Computed values

Compound; Symmetry; System; Functional; Vacuum work function [eV]
CaNi4As2; P42/mnm; (301) surface, no spin; DFT (r2SCAN); 3.8